Calculated properties

With r²SCANh, we obtain for zinc-blende aluminum phosphide a calculated minimum direct band gap of 4.44 eV and a crystallographic density D$_x$ of 2.35 g/cm^3. In experiments on AlP (F-43m), the smallest direct gap is 3.6 eV (298 K) and the density is 2.4 g/cm³ (cubic, 300 K).